DFT results

Crystal, Method, Remark, Result
Cmcm Y3Ge4(001) on P-6m2 InSe(0001), r2SCAN+rVV10, this method failed a lab check: work of separation, work of separation 0.775 J/m²
InGaSb2 (100) [zincblende (110)] deposited on Xe (100), r2SCAN+rVV10, -, work of separation 0.14 J/m²; shortest distance across 4.14 Å; interface dipole 0.22 eV
"Cu (111) deposited on hexagonal BN (0001), lattice match 2", r2SCAN+rVV10, this method failed a lab check: work of separation, work of separation 0.469 J/m²
LaCu2 (10-11) deposited on Mo3Te4 (10-11), r2SCAN+rVV10, -, work of separation 1.69 J/m²; shortest distance across 2.68 Å; contact potential -2.26 eV